Simulation summary

B19 WIr in Pmma, (101) surface, ending in W over Ir; r2SCAN meta-GGA; Δz of surface W (positive away from the slab center): -0.25 Å
F₃KTl in P1̄, triclinic; r²SCAN shifted to the HSE06 gap; threshold energy for direct absorption of 1 per micrometer: 4.21 eV; calculated blueshift of the absorption onset from the bandgap: 0.41 eV; threshold energy for direct absorption of 10 per micrometer: 4.22 eV; α_dir(589 nm): 0.00 per μm; η_max of an ideal 0.5 μm thick solar cell (direct transitions only): 0.0 %
VO(SO4)·3H2O in P21/c; r²SCAN+U+rVV10; S NQCC (absolute value): 2.52 MHz; highest ν_NQR(S): 1.35 MHz
Cd3Hg2Zn3S8 in P3m1, -3% biaxial strain in the (0001) plane, other dimensions held; r2SCAN meta-GGA; calculated band gap Eg: 1.00 eV
FeO₈P₂Zn in P2₁/m, monoclinic, at 600 K; r²SCAN+U; phonon frequency below which 50% of the heat is carried for a grain size of 100 nm: 62 cm-1; phonon frequency below which 90% of the heat is carried for a grain size of 100 nm: 215 cm-1
amorphous Ge30P10Se60; r²SCAN+rVV10 (remark: a learned potential made the glass; this method failed its lab check; its conductivities tend to be low); kAF (T = 300 K): 0.155 W/m-K; heat diffusivity at room temperature: 0.118 mm²/s
a-Fe₇₈Zr₇B₁₅ (at.%); r2SCAN meta-GGA (remark: a learned potential made the glass); mass density (ρ): 7.342 g/cm^3; energy of formation from the elements: 0.021 eV/atom
tetragonal TlSe in I4/mcm; r²SCAN+rVV10 shifted to the HSE06 gap; ordinary-ray index of refraction at a wavelength of 589 nm: 3.79; index of refraction for c-polarized light (589 nm): 4.28